DFT results

| Crystal | Space group | Method | Result |
|---|---|---|---|
| As4CoMn4Ni3 | P-43m | r2SCAN | cell volume V (12 atoms) 174.7 Å³; volume per atom 14.56 Å³ |
| BiCaSc | P4/nmm | r2SCAN | cell volume V 172.7 Å³; number of atoms in the cell 6 |
| Bi2CuI7 | P1 | r2SCAN+rVV10 | unit cell volume (10 atoms) 392.8 Å³ |
| Na2TlBiI4Br2 | P1 | PBEsol | volume of the unit cell 382.1 Å³; number of atoms in the cell 10 |
| famatinite-type Cu3SbSe4 | - | r2SCAN | unit-cell volume (16 atoms) 362.1 Å³ |
| MgO6Sb2 | P4_2/mnm | r2SCAN | unit cell volume 201.8 Å³; number of formula units Z 2 |
| As2CaSn2 | R-3m | r2SCAN | unit-cell volume (hexagonal axes) 396.6 Å³; number of formula units Z 3; volume per atom 26.44 Å³ |
| L12 Rh3Sc | - | PET-OMAD-S (machine-learned potential) | unit cell volume (4 atoms) 57.90 Å³ |
| AgAsBa | P6_3/mmc | PBEsol | cell volume (6 atoms) 160.2 Å³; volume per atom 26.70 Å³ |
| Cd15O8ReTe8 | C2 | r2SCANh | unit cell volume 1511 Å³; number of formula units Z 2 |
| Li2CoZrO4 | I-4m2 | r2SCAN | volume of the unit cell (16 atoms) 153.4 Å³; volume per atom 9.590 Å³ |
| CuLaSSe2Sn | Cmcm | r2SCAN | unit-cell volume (24 atoms) 592.3 Å³; volume per atom 24.68 Å³ |
| MnOsSi4 | P4/mmm | r2SCAN | cell volume V (6 atoms) 82.37 Å³ |
| BaO6SnW | P312 | r2SCAN+D3(BJ)-ATM | volume of the conventional unit cell 140.6 Å³; number of atoms in the cell 9; volume per atom 15.62 Å³ |
| Ba2Ge4PdPt | Amm2 | MACE-MPA-0 (machine-learned potential) | volume of the conventional unit cell 386.6 Å³; number of atoms in the cell 16; volume per atom 24.16 Å³ |
| BaLaNb2O6 | P4/mmm | MACE-MPA-0 (machine-learned potential) | unit-cell volume (10 atoms) 138.9 Å³ |
| Al2O6SrZr | R32 | PBE | conventional cell volume (hexagonal axes) 315.8 Å³; number of formula units Z 3 |
| PbGeSi3 | R3m | PBEsol | conventional cell volume (hexagonal axes, Z = 6) 718.2 Å³; volume per atom 23.94 Å³ |
| Mg3N4SnSr | Cm | HSE06 | unit cell volume (18 atoms) 253.2 Å³ |
| ordered Ga0.5Al0.5As0.75Sb0.25 | Cm | GFN1-xTB (tight binding) | unit cell volume 382.7 Å³; number of atoms in the cell 16 |
| BaFeN2 | C2/c | r2SCAN | volume of the unit cell (16 atoms) 261.4 Å³ |
| ZrTiC | R3m | SevenNet-l3i5 (machine-learned potential) | unit cell volume (hexagonal axes) 572.1 Å³; number of formula units Z 12 |
| Al2AsIn2N3 | Pm | PET-OMAD-S (machine-learned potential) | unit cell volume 121.8 Å³; number of formula units Z 1 |
| BaCaSe6 | Amm2 | r2SCAN+rVV10 | unit cell volume 483.8 Å³; number of formula units Z 2; volume per atom 30.23 Å³ |